First-principles data

Pd2Zn3Al (space group C2/c, #15) by r²SCAN => cell volume V (24 atoms) 336.5 Å³
ordered HgS0.375Se0.625 (space group R3m, #160) by HSE06 => unit cell volume (hexagonal axes) 1350 Å³, number of atoms in the cell 48